Hf6BC5 (C2/m) by isotropic Eliashberg theory in r²SCAN => isotropic Eliashberg Tc (r2SCAN) 0.0 K
ScHf5N5 (C2/m) by isotropic Eliashberg theory in r²SCAN => isotropic Eliashberg Tc (r2SCAN) 2.0 K